Q: What does r2SCAN give for Ti6PtSb in Pm-3 (NSP calculation)?
A: The formation energy is -0.56 eV per atom.

Task: estimate the PBEsol result for ordered Cs2AgTa0.5Nb0.5Se4 in F222.
Answer: formation energy -0.94 eV per atom

Q: What does r2SCAN give for CdPd2Cu in Fm-3m?
A: The formation energy is -0.29 eV per atom.

Q: What does r²SCAN+rVV10 give for ordered Cd0.25Zn0.75Te in P-43m?
A: The formation energy is -0.52 eV per atom.